First-principles data

orthorhombic Mg3PtZn in #59 was studied in r²SCAN (remark: metallic, and in good metals electrons carry most of the heat), where its bulk over shear modulus equals 2.57, its longitudinal sound speed equals 4.17 km/s, its transverse sound speed equals 2.11 km/s, its mean sound speed equals 2.36 km/s, its Debye temperature equals 267 K and its minimum lattice thermal conductivity equals 0.67 W/(m K).
LuSBr in Pmmn was studied in r²SCAN+rVV10, where its bulk over shear modulus equals 1.35, its longitudinal sound speed equals 3.08 km/s, its transverse sound speed equals 1.88 km/s, its mean sound speed equals 2.07 km/s, its Debye temperature equals 205 K and its minimum lattice thermal conductivity equals 0.42 W/(m K).
Within r²SCAN+rVV10, triclinic C12H13CdCl2N5 in #2 is found to have a bulk over shear modulus of 2.33, a longitudinal sound speed of 3.60 km/s, a transverse sound speed of 1.88 km/s, a mean sound speed of 2.11 km/s, a Debye temperature of 286 K and a minimum lattice thermal conductivity of 0.86 W/(m K).
cubic RuSbTa in #216 was studied in r²SCAN, where its bulk over shear modulus equals 2.46, its longitudinal sound speed equals 5.07 km/s, its transverse sound speed equals 2.60 km/s, its mean sound speed equals 2.91 km/s, its Debye temperature equals 323 K and its minimum lattice thermal conductivity equals 0.79 W/(m K).
Within r²SCAN, La2CF in R-3m (remark: metallic, and in good metals electrons carry most of the heat) is found to have a bulk over shear modulus of 1.87, a longitudinal sound speed of 4.59 km/s, a transverse sound speed of 2.57 km/s, a mean sound speed of 2.86 km/s, a Debye temperature of 316 K and a minimum lattice thermal conductivity of 0.74 W/(m K).
La6ScIn in P4/mmm was studied in r²SCAN (remark: metallic, and in good metals electrons carry most of the heat), where its bulk over shear modulus equals 1.67, its longitudinal sound speed equals 3.04 km/s, its transverse sound speed equals 1.75 km/s, its mean sound speed equals 1.95 km/s, its Debye temperature equals 179 K and its minimum lattice thermal conductivity equals 0.35 W/(m K).
CaLaCu2Si2 in P-3m1 was studied in r²SCAN (remark: metallic, and in good metals electrons carry most of the heat), where its bulk over shear modulus equals 1.65, its longitudinal sound speed equals 5.29 km/s, its transverse sound speed equals 3.06 km/s, its mean sound speed equals 3.40 km/s, its Debye temperature equals 368 K and its minimum lattice thermal conductivity equals 0.84 W/(m K).
tetragonal Al5CaIr in #123 was studied in r²SCAN (remark: metallic, and in good metals electrons carry most of the heat), where its bulk over shear modulus equals 1.35, its longitudinal sound speed equals 6.19 km/s, its transverse sound speed equals 3.78 km/s, its mean sound speed equals 4.18 km/s, its Debye temperature equals 473 K and its minimum lattice thermal conductivity equals 1.1 W/(m K).
Within r²SCAN, tetragonal Cu2GeSe4 in #121 (remark: metallic, and in good metals electrons carry most of the heat) is found to have a bulk over shear modulus of 3.45, a longitudinal sound speed of 3.19 km/s, a transverse sound speed of 1.46 km/s, a mean sound speed of 1.64 km/s, a Debye temperature of 173 K and a minimum lattice thermal conductivity of 0.43 W/(m K).
Within r²SCAN, monoclinic Gd5Ru2 in #15 (remark: metallic, and in good metals electrons carry most of the heat) is found to have a bulk over shear modulus of 2.64, a longitudinal sound speed of 3.19 km/s, a transverse sound speed of 1.60 km/s, a mean sound speed of 1.79 km/s, a Debye temperature of 179 K and a minimum lattice thermal conductivity of 0.40 W/(m K).
trigonal MgO6SnTe in #150 was studied in r²SCAN, where its bulk over shear modulus equals 1.93, its longitudinal sound speed equals 6.56 km/s, its transverse sound speed equals 3.63 km/s, its mean sound speed equals 4.05 km/s, its Debye temperature equals 534 K and its minimum lattice thermal conductivity equals 1.5 W/(m K).
Within r²SCAN, orthorhombic Al4Co2HfSc in #38 (remark: metallic, and in good metals electrons carry most of the heat) is found to have a bulk over shear modulus of 1.84, a longitudinal sound speed of 6.13 km/s, a transverse sound speed of 3.44 km/s, a mean sound speed of 3.83 km/s, a Debye temperature of 458 K and a minimum lattice thermal conductivity of 1.2 W/(m K).
Within r²SCAN, tetragonal As3Cu4La in #123 (remark: metallic, and in good metals electrons carry most of the heat) is found to have a bulk over shear modulus of 3.04, a longitudinal sound speed of 4.35 km/s, a transverse sound speed of 2.08 km/s, a mean sound speed of 2.34 km/s, a Debye temperature of 269 K and a minimum lattice thermal conductivity of 0.70 W/(m K).
Within r²SCAN, Hf2FePdBi2 in I-42d is found to have a bulk over shear modulus of 2.30, a longitudinal sound speed of 4.04 km/s, a transverse sound speed of 2.12 km/s, a mean sound speed of 2.37 km/s, a Debye temperature of 256 K and a minimum lattice thermal conductivity of 0.61 W/(m K).
tetragonal AlIn4Zr5 in #123 was studied in r²SCAN (remark: metallic, and in good metals electrons carry most of the heat), where its bulk over shear modulus equals 1.79, its longitudinal sound speed equals 4.93 km/s, its transverse sound speed equals 2.79 km/s, its mean sound speed equals 3.10 km/s, its Debye temperature equals 333 K and its minimum lattice thermal conductivity equals 0.76 W/(m K).
hexagonal HfTi2Zr6 in #191 was studied in r²SCAN (remark: metallic, and in good metals electrons carry most of the heat), where its bulk over shear modulus equals 1.84, its longitudinal sound speed equals 4.99 km/s, its transverse sound speed equals 2.80 km/s, its mean sound speed equals 3.12 km/s, its Debye temperature equals 334 K and its minimum lattice thermal conductivity equals 0.76 W/(m K).
C36 TaZn2 in P63/mmc was studied in r²SCAN (remark: metallic, and in good metals electrons carry most of the heat), where its bulk over shear modulus equals 1.62, its longitudinal sound speed equals 5.10 km/s, its transverse sound speed equals 2.97 km/s, its mean sound speed equals 3.29 km/s, its Debye temperature equals 402 K and its minimum lattice thermal conductivity equals 1.0 W/(m K).
Within r²SCAN, rhombohedral As2BaNi4 in #166 (remark: metallic, and in good metals electrons carry most of the heat) is found to have a bulk over shear modulus of 3.89, a longitudinal sound speed of 4.39 km/s, a transverse sound speed of 1.92 km/s, a mean sound speed of 2.17 km/s, a Debye temperature of 254 K and a minimum lattice thermal conductivity of 0.71 W/(m K).
Within r²SCAN, orthorhombic IrMg6Rh in #25 (remark: metallic, and in good metals electrons carry most of the heat) is found to have a bulk over shear modulus of 3.06, a longitudinal sound speed of 4.71 km/s, a transverse sound speed of 2.25 km/s, a mean sound speed of 2.53 km/s, a Debye temperature of 292 K and a minimum lattice thermal conductivity of 0.77 W/(m K).
Sc4CoRhCu2 in R-3m was studied in r²SCAN (remark: metallic, and in good metals electrons carry most of the heat), where its bulk over shear modulus equals 2.30, its longitudinal sound speed equals 5.34 km/s, its transverse sound speed equals 2.80 km/s, its mean sound speed equals 3.13 km/s, its Debye temperature equals 366 K and its minimum lattice thermal conductivity equals 0.94 W/(m K).
Within r²SCAN, MnNi9Sn2 in P4/mmm (remark: metallic, and in good metals electrons carry most of the heat) is found to have a bulk over shear modulus of 2.13, a longitudinal sound speed of 5.64 km/s, a transverse sound speed of 3.03 km/s, a mean sound speed of 3.38 km/s, a Debye temperature of 438 K and a minimum lattice thermal conductivity of 1.2 W/(m K).
orthorhombic Nd2PbZn5 in #63 was studied in r²SCAN (remark: metallic, and in good metals electrons carry most of the heat), where its bulk over shear modulus equals 1.55, its longitudinal sound speed equals 4.11 km/s, its transverse sound speed equals 2.42 km/s, its mean sound speed equals 2.68 km/s, its Debye temperature equals 290 K and its minimum lattice thermal conductivity equals 0.66 W/(m K).
NaCuC2 in P4/mmm was studied in r²SCAN, where its bulk over shear modulus equals 2.02, its longitudinal sound speed equals 5.38 km/s, its transverse sound speed equals 2.94 km/s, its mean sound speed equals 3.28 km/s, its Debye temperature equals 379 K and its minimum lattice thermal conductivity equals 0.95 W/(m K).
Within r²SCAN, Ta4AlC2 in Cmcm (remark: metallic, and in good metals electrons carry most of the heat) is found to have a bulk over shear modulus of 1.97, a longitudinal sound speed of 5.49 km/s, a transverse sound speed of 3.02 km/s, a mean sound speed of 3.36 km/s, a Debye temperature of 417 K and a minimum lattice thermal conductivity of 1.1 W/(m K).
Within r²SCAN, CrZrTi2S6 in R3 is found to have a bulk over shear modulus of 1.82, a longitudinal sound speed of 6.38 km/s, a transverse sound speed of 3.59 km/s, a mean sound speed of 4.00 km/s, a Debye temperature of 447 K and a minimum lattice thermal conductivity of 1.1 W/(m K).
Within r²SCAN, orthorhombic Ga5InSc6 in #71 (remark: metallic, and in good metals electrons carry most of the heat) is found to have a bulk over shear modulus of 2.54, a longitudinal sound speed of 4.84 km/s, a transverse sound speed of 2.46 km/s, a mean sound speed of 2.76 km/s, a Debye temperature of 306 K and a minimum lattice thermal conductivity of 0.76 W/(m K).
Within r²SCAN, orthorhombic CoCuS4Sn in #74 is found to have a bulk over shear modulus of 1.86, a longitudinal sound speed of 5.79 km/s, a transverse sound speed of 3.24 km/s, a mean sound speed of 3.61 km/s, a Debye temperature of 411 K and a minimum lattice thermal conductivity of 1.0 W/(m K).
tetragonal Al2Cu2NiPdZr2 in #115 was studied in r²SCAN (remark: metallic, and in good metals electrons carry most of the heat), where its bulk over shear modulus equals 3.58, its longitudinal sound speed equals 5.37 km/s, its transverse sound speed equals 2.42 km/s, its mean sound speed equals 2.73 km/s, its Debye temperature equals 329 K and its minimum lattice thermal conductivity equals 0.93 W/(m K).
Within r²SCAN, Pt6InGa in P4/mmm (remark: metallic, and in good metals electrons carry most of the heat) is found to have a bulk over shear modulus of 3.23, a longitudinal sound speed of 4.23 km/s, a transverse sound speed of 1.98 km/s, a mean sound speed of 2.23 km/s, a Debye temperature of 266 K and a minimum lattice thermal conductivity of 0.73 W/(m K).
tetragonal VZn8 in #139 was studied in r²SCAN (remark: metallic, and in good metals electrons carry most of the heat), where its bulk over shear modulus equals 2.20, its longitudinal sound speed equals 4.53 km/s, its transverse sound speed equals 2.41 km/s, its mean sound speed equals 2.69 km/s, its Debye temperature equals 332 K and its minimum lattice thermal conductivity equals 0.89 W/(m K).
Within r²SCAN, Sr2Pd2Ga3 in C2/m (remark: metallic, and in good metals electrons carry most of the heat) is found to have a bulk over shear modulus of 2.22, a longitudinal sound speed of 4.04 km/s, a transverse sound speed of 2.14 km/s, a mean sound speed of 2.40 km/s, a Debye temperature of 254 K and a minimum lattice thermal conductivity of 0.59 W/(m K).
Within r²SCAN, tetragonal Ag3Ca4Pd in #123 (remark: metallic, and in good metals electrons carry most of the heat) is found to have a bulk over shear modulus of 2.30, a longitudinal sound speed of 3.71 km/s, a transverse sound speed of 1.95 km/s, a mean sound speed of 2.18 km/s, a Debye temperature of 224 K and a minimum lattice thermal conductivity of 0.51 W/(m K).